Simulation summary

At the DFT-r2SCAN level, CdNi2O4 (No. 141) shows a conventional cell volume of 304.6 Å³, a number of atoms in the cell of 28 and a volume per atom of 10.88 Å³.
According to DFT-PBEsol, Ca3HfTi2Ir3Ga3 (No. 44) has a cell volume V of 398.8 Å³ and a number of atoms in the cell of 24.
At the DFT-r2SCAN level, BaTiNiAs2 (No. 119) shows a volume of the unit cell of 217.7 Å³ and a number of atoms in the cell of 10.
At the DFT (LDA) level, Mg2AsP3 (No. 5) shows a unit cell volume of 258.2 Å³, a number of atoms in the cell of 12 and a volume per atom of 21.52 Å³.